Computed values

Within HSE06, a nearest-neighbor Al$_{Zn}$–Al$_{Zn}$ pair in zinc-blende ZnS is found to have a trap level E$_{t}$ − E$_{v}$ (+2/0) of 3.02 eV and a trap depth E$_{c}$ − E$_{t}$ (+2/0) of 0.36 eV.
Within r2SCAN, KAg$_{2}$GeF$_{8}$ (P$\bar{1}$) is found to have a formation energy of -2.16 eV atom⁻¹.